A P-on-N substitution (PN) in gamma-silicon nitride was studied in r2SCAN with HSE06 band edges (remark: further charges may be stable), where its (0/1-) charge transition level above the VBM equals 4.49 eV, its (0/1-) charge transition level below the CBM equals 0.26 eV and its (1-/2-) charge transition level above the VBM equals 4.69 eV.
Within HSE06, the O self-interstitial (O_{i}) in sodium orthoplumbate [P-1] is found to have a (1+/0) charge transition level above the VBM of 1.43 eV, a (1+/0) charge transition level below the CBM of 1.39 eV, a (0/1-) charge transition level above the VBM of 2.23 eV and a (0/1-) charge transition level below the CBM of 0.58 eV.
Within HSE06, a Ga-on-Sr antisite (GaSr) in strontium gallium phosphide Sr3Ga2P4 [C2/c] (site 8f at 0.12 0.37 0.54) is found to have a (1+/1-) charge transition level above the VBM of 0.55 eV and a (1+/1-) charge transition level below the CBM of 1.23 eV.
A N-on-S substitution (NS) in wurtzite-stannite CZTS (site 2a at 0 0.67 0.38) was studied in DD-RSH-CAM (remark: further charges may be stable), where its (0/1-) charge transition level above the VBM equals 1.30 eV and its (0/1-) charge transition level below the CBM equals 0.38 eV.
The Ti self-interstitial (Ti_{i}) in barium titanium sulfide Ba3TiS5 [I4/mcm] was studied in HSE06 (remark: further charges may be stable), where its (3+/2+) charge transition level above the VBM equals 0.81 eV, its (3+/2+) charge transition level below the CBM equals 1.40 eV, its (2+/1+) charge transition level above the VBM equals 1.47 eV and its (2+/1+) charge transition level below the CBM equals 0.74 eV.
Within r2SCAN+rVV10 with HSE06 band edges, a Li-on-Cd substitution (LiCd) in mercury cadmium telluride HgCd3Te4 [I-42m] (site 2b at 0 0 0.5) is found to have a (0/1-) charge transition level above the VBM of 0.04 eV and a (0/1-) charge transition level below the CBM of 1.11 eV.
Within HSE06, interstitial H (H_{i}) in barium aluminum niobate [Fm-3m] (remark: further charges may be stable) is found to have a (1+/0) charge transition level above the VBM of 3.77 eV and a (1+/0) charge transition level below the CBM of 0.72 eV.
Within HSE06, interstitial K (K_{i}) in amorphous Ga2O3 (mean over sites) (remark: this method failed its lab check; a learned potential made the glass; only 2 of 6 sites gave a value) is found to have a (1+/0) charge transition level above the VBM of 4.16 eV and a (1+/0) charge transition level below the CBM of -0.48 eV.
Within r²SCAN, N on Se's site next to P on Se's site in 2H-WSe2 [P63/mmc] is found to have a (0/1-) charge transition level above the VBM of 0.26 eV.
Within r²SCAN, N on O's site next to interstitial Cu in monoclinic HfO2 [P21/c] is found to have a (4+/2+) charge transition level above the VBM of 0.29 eV, a (2+/1+) charge transition level above the VBM of 1.20 eV and a (1+/0) charge transition level above the VBM of 1.51 eV.
Within HSE06, H vacancy in C17H15CdNO6 [C2/c] (site 8f at 0.14 0.41 0.91) is found to have a (1+/0) charge transition level above the VBM of 1.66 eV and a (1+/0) charge transition level below the CBM of 2.62 eV.
Experimentally, Si (Fd-3m) has a defect level above the valence band of 0.41 eV (for O, acceptor, deep level) and a defect level below the conduction band of 0.16 eV (for O, acceptor (-/0), off-centre substitutional site). Within r2SCAN with HSE06 band edges, O at a substitutional site (OSi) in c-silicon (remark: further charges may be stable) is found to have a (0/1-) charge transition level above the VBM of 0.95 eV and a (0/1-) charge transition level below the CBM of 0.19 eV.
A N-site vacancy (VN) in Ba3Sr3Sb2N2 [P6_3/mmc] was studied in DD-RSH-CAM (remark: further charges may be stable), where its (3+/2+) charge transition level above the VBM equals 0.16 eV, its (3+/2+) charge transition level below the CBM equals 1.27 eV, its (2+/1+) charge transition level above the VBM equals 1.14 eV and its (2+/1+) charge transition level below the CBM equals 0.29 eV.
Within HSE06, a C-on-As substitution (CAs) in BaZnAsF [P4/nmm] (remark: further charges may be stable) is found to have a (0/1-) charge transition level above the VBM of 0.46 eV and a (0/1-) charge transition level below the CBM of 0.55 eV.
Sm on Ag's site in delafossite AgAlO2 [R-3m] was studied in r2SCAN with HSE06 band edges (remark: further charges may be stable; 4f levels left out), where its (2+/1+) charge transition level above the VBM equals 2.08 eV and its (2+/1+) charge transition level below the CBM equals 0.72 eV.
A B-on-Si substitution neighboring a Si-site vacancy (BSi–VSi) in 4H-silicon carbide was studied in HSE06 (remark: B_Si–v_Si(0) can rearrange into a lower defect; B_Si–v_Si can rearrange into a lower defect), where its (0/1-) charge transition level above the VBM equals 1.03 eV and its (0/1-) charge transition level below the CBM equals 2.11 eV.